Simulation summary

[DFT-r2SCAN] triclinic CuPbAsO4 (P-1): maximum first-shell bond length around arsenic = 1.711 Å
[HSE06+D3] monoclinic Sb2AsS2 (C2/m), +1.5% biaxial strain in the (100) plane: maximum first-shell bond length around arsenic = 2.692 Å, out-of-plane strain normal to (100) = -0.920 %